Simulation summary

We ran DFT-PBEsol on the Nb-Mo-Ru compound Nb6MoRu (Cmmm) and found that its cell volume V (16 atoms) is 265.9 Å³.